Q: What does the Bethe-Salpeter equation (on r2SCAN's bands) give for monoclinic SnNbO₄ (Cm, no. 8) (gap: HSE06)?
A: The binding energy of the lowest singlet exciton by the Bethe-Salpeter equation is 0.394 eV, the separation of the lowest singlet from the first that isn't dark is 0.000 meV and the height of the lowest singlet exciton above the lowest triplet is 9.3 meV.

Q: What does GW (G0W0@r2SCAN) give for Sm2SCl4 (C2/c) (remark: 4f levels left out)?
A: The calculated band gap is 5.60 eV.

Task: estimate the r2SCAN+rVV10 with HSE06 band edges result for PbSe(110) with a BeO₂H₂(001) overlayer, lattice match 3.
Answer: valence offset (film less substrate) -4.03 eV and conduction offset (film less substrate) 3.26 eV

Q: What does r²SCAN give for tetragonal Mn₃Co₄Ge (I4/mmm, no. 139)?
A: The bulk modulus is 206 GPa.